We ran HSE06 + SOC on mobile electrons in rutile SnO2 in P42/mnm, tetragonal and found that its 900 K Seebeck coefficient when doped to 1e+18 carriers per cubic centimeter is -449 μV K⁻¹, its 900 K Seebeck coefficient when doped to 1e+19 carriers per cubic centimeter is -255 μV K⁻¹ and its 900 K Seebeck coefficient when doped to 1e+20 carriers per cubic centimeter is -95 μV K⁻¹.

We ran HSE06 + SOC on p-type carriers in Ti2ZrPb3O9 in Cm, monoclinic and found that its 900 K Seebeck coefficient when doped to 1e+18 carriers per cubic centimeter is 632 μV K⁻¹, its 900 K Seebeck coefficient when doped to 1e+19 carriers per cubic centimeter is 434 μV K⁻¹, its 900 K Seebeck coefficient when doped to 1e+20 carriers per cubic centimeter is 240 μV K⁻¹ and its 900 K Seebeck coefficient when doped to 1e+21 carriers per cubic centimeter is 81 μV K⁻¹.

When holes in In5GaF8 in I-4 is calculated with HSE06 + SOC, the 900 K Seebeck coefficient when doped to 1e+18 carriers per cubic centimeter is 846 μV K⁻¹, the 900 K Seebeck coefficient when doped to 1e+19 carriers per cubic centimeter is 647 μV K⁻¹, the 900 K Seebeck coefficient when doped to 1e+20 carriers per cubic centimeter is 449 μV K⁻¹ and the 900 K Seebeck coefficient when doped to 1e+21 carriers per cubic centimeter is 250 μV K⁻¹.

When p-type carriers in SnSc2Te4 in C2/m, monoclinic is calculated with r²SCAN + SOC (remark: The undoped crystal's own electrons and holes change the coefficient by 10 μV/K or more up to 10¹⁹ per cm³ at 300 K, up to 10²⁰ at 600 K and up to 10²⁰ at 900 K, and the second set's often at heavier doping and lower temperature too. Those values, of which some even have their sign reversed, hang on the gap, and on giving electrons and holes the same relaxation time. r2SCAN usually makes a gap too narrow. HSE06 gives these bands a gap of 0.27 eV), the 900 K Seebeck coefficient when doped to 1e+18 carriers per cubic centimeter is -44 μV K⁻¹, the 900 K Seebeck coefficient when doped to 1e+19 carriers per cubic centimeter is -31 μV K⁻¹, the 900 K Seebeck coefficient when doped to 1e+20 carriers per cubic centimeter is 74 μV K⁻¹ and the 900 K Seebeck coefficient when doped to 1e+21 carriers per cubic centimeter is 63 μV K⁻¹.

When p-type carriers in TaSrAsO6 in P312, trigonal is calculated with HSE06 + SOC (remark: The holes are so heavy that they may hop rather than move in bands, which the calculation assumes), the 900 K Seebeck coefficient when doped to 1e+18 carriers per cubic centimeter is 885 μV K⁻¹, the 900 K Seebeck coefficient when doped to 1e+19 carriers per cubic centimeter is 687 μV K⁻¹, the 900 K Seebeck coefficient when doped to 1e+20 carriers per cubic centimeter is 489 μV K⁻¹ and the 900 K Seebeck coefficient when doped to 1e+21 carriers per cubic centimeter is 290 μV K⁻¹.

When mobile electrons in In2SiTe6 in C2/c, monoclinic is calculated with r²SCAN + SOC (remark: The undoped crystal's own electrons and holes change the coefficient by 10 μV/K or more up to 10¹⁹ per cm³ at 900 K, and the second set's often at heavier doping and lower temperature too. Those values hang on the gap, and on giving electrons and holes the same relaxation time. r2SCAN usually makes a gap too narrow. HSE06 gives these bands a gap of 1.22 eV), the 900 K Seebeck coefficient when doped to 1e+18 carriers per cubic centimeter is -345 μV K⁻¹, the 900 K Seebeck coefficient when doped to 1e+19 carriers per cubic centimeter is -460 μV K⁻¹, the 900 K Seebeck coefficient when doped to 1e+20 carriers per cubic centimeter is -280 μV K⁻¹ and the 900 K Seebeck coefficient when doped to 1e+21 carriers per cubic centimeter is -94 μV K⁻¹.

We ran HSE06 + SOC on p-type carriers in V2Mg3O8 in Cmce, orthorhombic and found that its 900 K Seebeck coefficient when doped to 1e+18 carriers per cubic centimeter is 804 μV K⁻¹, its 900 K Seebeck coefficient when doped to 1e+19 carriers per cubic centimeter is 605 μV K⁻¹, its 900 K Seebeck coefficient when doped to 1e+20 carriers per cubic centimeter is 408 μV K⁻¹ and its 900 K Seebeck coefficient when doped to 1e+21 carriers per cubic centimeter is 215 μV K⁻¹.

We ran HSE06 + SOC on p-type carriers in Sn2Ca3Sr in Pmc21, orthorhombic and found that its 900 K Seebeck coefficient when doped to 1e+18 carriers per cubic centimeter is -30 μV K⁻¹, its 900 K Seebeck coefficient when doped to 1e+19 carriers per cubic centimeter is 309 μV K⁻¹, its 900 K Seebeck coefficient when doped to 1e+20 carriers per cubic centimeter is 201 μV K⁻¹ and its 900 K Seebeck coefficient when doped to 1e+21 carriers per cubic centimeter is 72 μV K⁻¹.

When mobile electrons in YSb3S6 in P21/m, monoclinic is calculated with r²SCAN + SOC (remark: The undoped crystal's own electrons and holes change the coefficient by 10 μV/K or more up to 10¹⁸ per cm³ at 900 K, and the second set's often at heavier doping and lower temperature too. Those values hang on the gap, and on giving electrons and holes the same relaxation time. r2SCAN usually makes a gap too narrow. HSE06 gives these bands a gap of 1.49 eV), the 900 K Seebeck coefficient when doped to 1e+18 carriers per cubic centimeter is -566 μV K⁻¹, the 900 K Seebeck coefficient when doped to 1e+19 carriers per cubic centimeter is -394 μV K⁻¹, the 900 K Seebeck coefficient when doped to 1e+20 carriers per cubic centimeter is -198 μV K⁻¹ and the 900 K Seebeck coefficient when doped to 1e+21 carriers per cubic centimeter is -57 μV K⁻¹.

When p-type carriers in cubic Sc2O3 in Ia-3, cubic is calculated with HSE06 + SOC, the 900 K Seebeck coefficient when doped to 1e+18 carriers per cubic centimeter is 821 μV K⁻¹, the 900 K Seebeck coefficient when doped to 1e+19 carriers per cubic centimeter is 622 μV K⁻¹, the 900 K Seebeck coefficient when doped to 1e+20 carriers per cubic centimeter is 424 μV K⁻¹ and the 900 K Seebeck coefficient when doped to 1e+21 carriers per cubic centimeter is 223 μV K⁻¹.

When p-type carriers in RbAuSe2O8 in C2/m, monoclinic is calculated with HSE06 + SOC (remark: The holes are so heavy that they may hop rather than move in bands, which the calculation assumes), the 900 K Seebeck coefficient when doped to 1e+18 carriers per cubic centimeter is 807 μV K⁻¹, the 900 K Seebeck coefficient when doped to 1e+19 carriers per cubic centimeter is 609 μV K⁻¹, the 900 K Seebeck coefficient when doped to 1e+20 carriers per cubic centimeter is 410 μV K⁻¹ and the 900 K Seebeck coefficient when doped to 1e+21 carriers per cubic centimeter is 207 μV K⁻¹.

We ran HSE06 + SOC on p-type carriers in WPb2O5 in C2/m, monoclinic and found that its 900 K Seebeck coefficient when doped to 1e+18 carriers per cubic centimeter is 719 μV K⁻¹, its 900 K Seebeck coefficient when doped to 1e+19 carriers per cubic centimeter is 521 μV K⁻¹, its 900 K Seebeck coefficient when doped to 1e+20 carriers per cubic centimeter is 322 μV K⁻¹ and its 900 K Seebeck coefficient when doped to 1e+21 carriers per cubic centimeter is 123 μV K⁻¹.

When p-type carriers in BaGe2As2 in P42mc, tetragonal is calculated with HSE06 + SOC, the 900 K Seebeck coefficient when doped to 1e+18 carriers per cubic centimeter is 282 μV K⁻¹, the 900 K Seebeck coefficient when doped to 1e+19 carriers per cubic centimeter is 282 μV K⁻¹ and the 900 K Seebeck coefficient when doped to 1e+20 carriers per cubic centimeter is 123 μV K⁻¹.

We ran HSE06 + SOC on mobile electrons in YBa4SbO8 in Cmmm, orthorhombic and found that its 900 K Seebeck coefficient when doped to 1e+18 carriers per cubic centimeter is -568 μV K⁻¹, its 900 K Seebeck coefficient when doped to 1e+19 carriers per cubic centimeter is -371 μV K⁻¹, its 900 K Seebeck coefficient when doped to 1e+20 carriers per cubic centimeter is -187 μV K⁻¹ and its 900 K Seebeck coefficient when doped to 1e+21 carriers per cubic centimeter is -68 μV K⁻¹.

When p-type carriers in IrAsP in P21/c, monoclinic is calculated with HSE06 + SOC, the 900 K Seebeck coefficient when doped to 1e+18 carriers per cubic centimeter is 641 μV K⁻¹, the 900 K Seebeck coefficient when doped to 1e+19 carriers per cubic centimeter is 445 μV K⁻¹, the 900 K Seebeck coefficient when doped to 1e+20 carriers per cubic centimeter is 258 μV K⁻¹ and the 900 K Seebeck coefficient when doped to 1e+21 carriers per cubic centimeter is 124 μV K⁻¹.

When mobile electrons in BaF4 in P21/m, monoclinic is calculated with r²SCAN + SOC, the 900 K Seebeck coefficient when doped to 1e+18 carriers per cubic centimeter is -882 μV K⁻¹, the 900 K Seebeck coefficient when doped to 1e+19 carriers per cubic centimeter is -684 μV K⁻¹, the 900 K Seebeck coefficient when doped to 1e+20 carriers per cubic centimeter is -485 μV K⁻¹ and the 900 K Seebeck coefficient when doped to 1e+21 carriers per cubic centimeter is -284 μV K⁻¹.

When p-type carriers in thortveitite-type Mg2As2O7 is calculated with r²SCAN + SOC, the 900 K Seebeck coefficient when doped to 1e+18 carriers per cubic centimeter is 833 μV K⁻¹, the 900 K Seebeck coefficient when doped to 1e+19 carriers per cubic centimeter is 635 μV K⁻¹, the 900 K Seebeck coefficient when doped to 1e+20 carriers per cubic centimeter is 437 μV K⁻¹ and the 900 K Seebeck coefficient when doped to 1e+21 carriers per cubic centimeter is 243 μV K⁻¹.

We ran r²SCAN + SOC on holes in Ag2HgGeTe2Se2 in C2 (remark: The undoped crystal's own electrons and holes change the coefficient by 10 μV/K or more up to 10¹⁸ per cm³ at 300 K, up to 10¹⁹ at 600 K and up to 10²⁰ at 900 K, and the second set's often at heavier doping and lower temperature too. Those values, of which some even have their sign reversed, hang on the gap, and on giving electrons and holes the same relaxation time. r2SCAN usually makes a gap too narrow. HSE06 gives these bands a gap of 0.46 eV) and found that its 900 K Seebeck coefficient when doped to 1e+18 carriers per cubic centimeter is -111 μV K⁻¹, its 900 K Seebeck coefficient when doped to 1e+19 carriers per cubic centimeter is -23 μV K⁻¹, its 900 K Seebeck coefficient when doped to 1e+20 carriers per cubic centimeter is 254 μV K⁻¹ and its 900 K Seebeck coefficient when doped to 1e+21 carriers per cubic centimeter is 137 μV K⁻¹.

When electrons in Li2TiF6 in P42/mnm is calculated with r²SCAN + SOC (remark: The electrons are so heavy that they may hop rather than move in bands, which the calculation assumes), the 900 K Seebeck coefficient when doped to 1e+18 carriers per cubic centimeter is -945 μV K⁻¹, the 900 K Seebeck coefficient when doped to 1e+19 carriers per cubic centimeter is -746 μV K⁻¹, the 900 K Seebeck coefficient when doped to 1e+20 carriers per cubic centimeter is -548 μV K⁻¹ and the 900 K Seebeck coefficient when doped to 1e+21 carriers per cubic centimeter is -349 μV K⁻¹.

We ran r²SCAN + SOC on mobile electrons in MoWS4 in Cmm2, orthorhombic (remark: The undoped crystal's own electrons and holes change the coefficient by 10 μV/K or more up to 10¹⁸ per cm³ at 900 K, and the second set's often at heavier doping and lower temperature too. Those values hang on the gap, and on giving electrons and holes the same relaxation time. r2SCAN usually makes a gap too narrow. HSE06 gives these bands a gap of 1.49 eV) and found that its 900 K Seebeck coefficient when doped to 1e+18 carriers per cubic centimeter is -685 μV K⁻¹, its 900 K Seebeck coefficient when doped to 1e+19 carriers per cubic centimeter is -554 μV K⁻¹, its 900 K Seebeck coefficient when doped to 1e+20 carriers per cubic centimeter is -359 μV K⁻¹ and its 900 K Seebeck coefficient when doped to 1e+21 carriers per cubic centimeter is -176 μV K⁻¹.

When mobile electrons in WIn2Ba3O9 in P-3m1, trigonal is calculated with r²SCAN + SOC, the 900 K Seebeck coefficient when doped to 1e+18 carriers per cubic centimeter is -813 μV K⁻¹, the 900 K Seebeck coefficient when doped to 1e+19 carriers per cubic centimeter is -615 μV K⁻¹, the 900 K Seebeck coefficient when doped to 1e+20 carriers per cubic centimeter is -416 μV K⁻¹ and the 900 K Seebeck coefficient when doped to 1e+21 carriers per cubic centimeter is -213 μV K⁻¹.

When holes in Pt2GeO6 in C2/m is calculated with HSE06 + SOC, the 900 K Seebeck coefficient when doped to 1e+18 carriers per cubic centimeter is 817 μV K⁻¹, the 900 K Seebeck coefficient when doped to 1e+19 carriers per cubic centimeter is 618 μV K⁻¹, the 900 K Seebeck coefficient when doped to 1e+20 carriers per cubic centimeter is 420 μV K⁻¹ and the 900 K Seebeck coefficient when doped to 1e+21 carriers per cubic centimeter is 223 μV K⁻¹.

When p-type carriers in melilite-type ZnBa2Ge2OS6 is calculated with HSE06 + SOC, the 900 K Seebeck coefficient when doped to 1e+18 carriers per cubic centimeter is 799 μV K⁻¹, the 900 K Seebeck coefficient when doped to 1e+19 carriers per cubic centimeter is 601 μV K⁻¹, the 900 K Seebeck coefficient when doped to 1e+20 carriers per cubic centimeter is 402 μV K⁻¹ and the 900 K Seebeck coefficient when doped to 1e+21 carriers per cubic centimeter is 204 μV K⁻¹.

We ran r²SCAN + SOC on holes in Sr2CaUO6 in P21/c and found that its 900 K Seebeck coefficient when doped to 1e+18 carriers per cubic centimeter is 807 μV K⁻¹, its 900 K Seebeck coefficient when doped to 1e+19 carriers per cubic centimeter is 608 μV K⁻¹, its 900 K Seebeck coefficient when doped to 1e+20 carriers per cubic centimeter is 410 μV K⁻¹ and its 900 K Seebeck coefficient when doped to 1e+21 carriers per cubic centimeter is 213 μV K⁻¹.